Within the Bethe-Salpeter equation (on r2SCAN's bands, from G0W0's gap), Te$_3$SeO$_8$ in P$\bar{1}$, #2 is found to have a calculated energy of the lowest optically active exciton (with E$_g$ from G0W0) of 4.14 eV.